First-principles data

CuAu-ordered Ga2SbAs in P-4m2 / PET-OMat-S (machine-learned potential) / unit cell volume: 107.5 Å³ / number of formula units Z: 1 / volume per atom: 26.86 Å³
HfZrSiGe in Pm / r2SCAN meta-GGA / unit cell volume: 142.3 Å³ / number of formula units Z: 2
Cu₃Mo₂O₈(OH)₂ in P1̄ / r2SCAN+U / unit cell volume (17 atoms): 207.9 Å³
SrGeF in C2/m / GGA-PBEsol / unit cell volume (Z = 4): 246.2 Å³ / volume per atom: 20.52 Å³
In₄PBi₃ in P4̄3m / HISS / unit cell volume (Z = 1): 272.2 Å³
Cu₃AgBr₄ in P4̄3m / r2SCAN meta-GGA / unit cell volume: 194.9 Å³ / number of atoms in the cell: 8
AgCuHgSnTe₄ in I4̄ / r2SCAN+rVV10 / unit cell volume (Z = 2): 503.0 Å³
beta-krypton difluoride / r2SCAN+rVV10 / unit cell volume (Z = 2): 115.1 Å³
ScZr2TaO8 in I-42m / r2SCAN meta-GGA / unit cell volume: 267.1 Å³ / number of formula units Z: 2
Cr₃B₄ in Immm / HISS+SOC / unit cell volume (14 atoms): 106.7 Å³
Ga₃AsN₂ in Cmc2₁ / SOGGA / unit cell volume (24 atoms): 340.4 Å³ / volume per atom: 14.18 Å³
La4Mg5Ge6 in Cmc21 / r2SCAN meta-GGA / unit cell volume (60 atoms): 1481 Å³ / volume per atom: 24.68 Å³
Be₂ZnHg₅S₈ in C2 / HSE06 hybrid DFT / unit cell volume: 692.4 Å³ / number of atoms in the cell: 32 / volume per atom: 21.64 Å³
cubic lithium bismuthide / GGA-PBEsol / unit cell volume: 293.4 Å³ / number of formula units Z: 4 / volume per atom: 18.34 Å³
FeS in P4/nmm / r2SCAN meta-GGA (remark: not the ground state; doubtful: it relaxed to a cell whose proportions differ from the given one's by over 8%) / unit cell volume: 67.03 Å³ / number of formula units Z: 2 / volume per atom: 16.76 Å³
PtPb in P6₃/mmc / GGA-PBEsol / unit cell volume: 87.57 Å³ / number of formula units Z: 2